Simulation summary

Within r²SCAN+rVV10, hexagonal NaSrSb in P-62m, #189 is found to have a net magnetization of 0.0 μ_B/atom.

Within r2SCAN meta-GGA, cubic Ba$_4$Bi$_3$ in I-43d, #220 is found to have a λ$_e$-ph of 0.43, a partial λ of the lowest three phonon branches relative to λ$_{tot}$ of 17 %, a superconducting transition temperature of 0.19 K, an anisotropic superconducting transition temperature of 0.20 K, a McMillan T$_c$ of 0.22 K and a T$_c$^AD of 0.22 K.

V$_\text{As}$ in monoclinic ordered BeGeAs$_{0.5}$P$_{1.5}$ in C2, #5 (defect formation energy minimized over growth conditions) was studied in r²SCAN with HSE06 band edges, where its midgap formation energy equals 1.93 eV.

cubic Ca$_6$Ge$_2$ON in Fm-3m, #225 was studied in r2SCAN meta-GGA, where its plasma energy ħω_p equals 2.76 eV, its root-mean-square Fermi velocity equals 3.57 ×10⁵ m/s and its ρ$_0$ × λ equals 26.6 ×10⁻¹⁶ Ω m².